Computed values

When Ge3C2 (I-4m2) is calculated with r2SCAN+rVV10, the cell volume V is 302.6 Å³, the number of formula units Z is 4 and the volume per atom is 15.13 Å³. We ran r²SCAN on LiRu7Rh4 (P-6m2) and found that its cell volume (Z = 1) is 162.5 Å³. When SrInAlTe4 (P4/nbm) is calculated with r²SCAN, the volume of the unit cell (14 atoms) is 501.1 Å³. When SrGe3Te4 (Pm) is calculated with PBEsol, the cell volume V is 227.6 Å³ and the number of atoms in the cell is 8. When MoAlSi (Fdd2) is calculated with r²SCAN, the volume of the conventional unit cell (Z = 8) is 340.3 Å³ and the volume per atom is 14.18 Å³. We ran r2SCAN+rVV10 on InSbTe2 (R-3m) and found that its volume of the unit cell (hexagonal axes, Z = 3) is 377.4 Å³. We ran PET-OMAD-S (machine-learned potential) on LaPdGaSn (R3m) and found that its unit cell volume (hexagonal axes, Z = 3) is 271.6 Å³. When Fr2TeI4Br2 (I4/mmm) is calculated with r2SCAN+rVV10, the conventional cell volume (Z = 2) is 764.3 Å³ and the volume per atom is 42.46 Å³. When AgCo2O4 (R-3m) is calculated with r2SCAN+U, the unit cell volume (hexagonal axes, Z = 6) is 446.5 Å³. We ran r2SCAN+D3(BJ) on rock-salt AgBr (Fm-3m) and found that its unit-cell volume is 188.8 Å³ and its number of formula units Z is 4. When GaIn3Sb2As2 (Pmm2) is calculated with PBEsol, the conventional cell volume is 238.7 Å³ and the number of atoms in the cell is 8. When SO2 (Aea2) is calculated with MACE-MPA-0+D3(BJ) (machine-learned potential), the unit cell volume is 233.3 Å³, the number of formula units Z is 4 and the volume per atom is 19.44 Å³.